Computed values

r²SCAN+rVV10 predicts that Bi$_{3}$O$_{2}$Se$_{3}$ (space group I4/mmm, #139) has a cell volume of 721.9 Å³ and a number of formula units Z of 4.

PBEsol predicts that BaBiSe3 (space group P-1) has a cell volume V (Z = 2) of 312.7 Å³.

r2SCAN gives MgMn4N5 (space group R-3m) a unit cell volume (hexagonal axes) of 274.8 Å³, a number of formula units Z of 3 and a volume per atom of 9.160 Å³.

rVV10 gives Ge$_{2}$Sn$_{2}$Se$_{3}$Te (space group Amm2, #38) a cell volume of 443.0 Å³ and a number of formula units Z of 2.